With r²SCAN+U, with HSE06's ε∞, we obtain for CoMnV4O12 [C2] a highest vibration at Γ, with the longitudinal shift of 1024 cm⁻¹ and a static birefringence of 0.571.